{"formula": "hexagonal hafnium oxide (Hf3O)", "sg": "P6322", "xc": "r²SCAN", "nearest-neighbour bond length d(Hf–O) [Å]": 2.25}